Simulation summary

Within revPBE+D3, hexagonal copper monosulfide is found to have a cell volume V of 193.9 Å³ and a number of formula units Z of 6.

AlInCu2SeS3 in P1, #1 was studied in DFT-PBEsol, where its cell volume V equals 160.9 Å³ and its number of formula units Z equals 1.

Within PET-OMat-S (machine-learned potential), sodium lanthanum technetium nitride (Na2LaTcN4) in C2, #5 is found to have a cell volume V of 282.7 Å³, a number of formula units Z of 2 and a volume per atom of 17.67 Å³.

intermetallic CaCdSn in P-62m, #189 was studied in PET-MAD-S 1.6 (machine-learned potential), where its cell volume V equals 238.0 Å³ and its number of formula units Z equals 3.

Within r2SCAN+rVV10, Na4B3H12Br in P-42m, #111 is found to have a cell volume V (Z = 1) of 207.8 Å³ and a volume per atom of 10.39 Å³.

MnYOTe2 in C2/m, #12 was studied in PET-OMat-S (machine-learned potential), where its cell volume V (Z = 4) equals 447.3 Å³.

MnLaSbO6 in P312, #149 was studied in PBEsol+U, where its cell volume V equals 118.5 Å³ and its number of atoms in the cell equals 9.

hafnium rhodium phosphide (HfRhP) in Pnma, #62 was studied in DFT (r2SCAN), where its cell volume V equals 179.3 Å³, its number of atoms in the cell equals 12 and its volume per atom equals 14.94 Å³.

Within DFT (r2SCAN), CdSiAsP in I212121, #24 is found to have a cell volume V of 360.8 Å³, a number of atoms in the cell of 16 and a volume per atom of 22.55 Å³.

Within r2SCAN+rVV10, CsCuO3H3 in Cmcm, #63 is found to have a cell volume V (32 atoms) of 415.7 Å³.

Within DFT-PBE, Pt2Cu3 in R-3m is found to have a cell volume V (hexagonal axes, Z = 3) of 204.4 Å³.

Within DFT-PBEsol, calcium gold phosphide (Ca2AuP) in Fm-3m, #225 is found to have a cell volume V (Z = 4) of 349.2 Å³.

intermetallic MgScRuCu in F-43m, #216 was studied in HSE12s, where its cell volume V (16 atoms) equals 253.2 Å³.

Within PET-MAD-S 1.6 (machine-learned potential), niobium tungsten molybdenum boride (NbW2MoB4) in Amm2, #38 is found to have a cell volume V (16 atoms) of 169.3 Å³.

Zr2Mo2C3 in R3m was studied in DFT-PBEsol, where its cell volume V (hexagonal axes) equals 263.5 Å³ and its number of formula units Z equals 3.

Within SevenNet-0 (machine-learned potential), Ru3CoCu6Al2 in Cm (remark: doubtful: it relaxed to a cell whose proportions differ from the given one's by over 8%) is found to have a cell volume V of 304.1 Å³ and a number of formula units Z of 2.

Within r2SCAN+rVV10, C16H12BrNO3 in P21, #4 is found to have a cell volume V of 665.9 Å³, a number of atoms in the cell of 66 and a volume per atom of 10.09 Å³.

Within DFT (r2SCAN), calcium metasilicate in Imma, #74 is found to have a cell volume V of 182.2 Å³ and a number of atoms in the cell of 20.

Zr4AgIn3 in P4/mmm was studied in r2SCAN+SOC, where its cell volume V (8 atoms) equals 170.8 Å³.

Within DFT-PBEsol, purple plague (AuAl2) in Fm-3m, #225 is found to have a cell volume V (12 atoms) of 216.5 Å³.

Al2InP2As in I-4m2, #119 was studied in PET-OMAD-S (machine-learned potential), where its cell volume V equals 273.6 Å³, its number of atoms in the cell equals 12 and its volume per atom equals 22.80 Å³.

sodium manganese sulfide (Na2MnS2) in Ibam, #72 was studied in hybrid DFT (HSE06) (remark: not the ground state), where its cell volume V (20 atoms) equals 449.1 Å³ and its volume per atom equals 22.46 Å³.

KBaInBr4 in I212121 was studied in r2SCAN+rVV10, where its cell volume V (28 atoms) equals 927.4 Å³.

Zn4SeS3 in R3m, #160 was studied in r2SCAN+rVV10, where its cell volume V (hexagonal axes, 24 atoms) equals 481.9 Å³.

Within MACE-MPA-0 (machine-learned potential), GdSeO3Cl in Pnma, #62 is found to have a cell volume V of 468.9 Å³ and a number of formula units Z of 4.

thallium cadmium chloride (Tl2Cd3Cl8) in R-3m, #166 was studied in r2SCAN+rVV10, where its cell volume V (hexagonal axes, Z = 3) equals 1139 Å³ and its volume per atom equals 29.21 Å³.

intermetallic Zr5Pt4Au in P4/mmm, #123 was studied in PET-OMat-S (machine-learned potential), where its cell volume V (Z = 1) equals 186.8 Å³ and its volume per atom equals 18.68 Å³.

intermetallic ZrMnIr in Imma, #74 was studied in MACE-MPA-0 (machine-learned potential), where its cell volume V equals 192.9 Å³, its number of formula units Z equals 4 and its volume per atom equals 16.08 Å³.

cobalt nickel platinum germanide (Co2Ni3PtGe6) in Pm, #6 was studied in MACE-MPA-0 (machine-learned potential), where its cell volume V (Z = 1) equals 164.7 Å³.

Within DFT-PBEsol, Mg3ZnTi2O8 in R-3m is found to have a cell volume V (hexagonal axes) of 443.0 Å³, a number of formula units Z of 3 and a volume per atom of 10.55 Å³.

Within DFT-PBEsol, Al2GaP2Sb in I-4m2, #119 is found to have a cell volume V (12 atoms) of 276.4 Å³.

Cd2ZnMg3S4Se2 in P1, #1 was studied in DFT-PBEsol, where its cell volume V equals 284.6 Å³ and its number of formula units Z equals 1.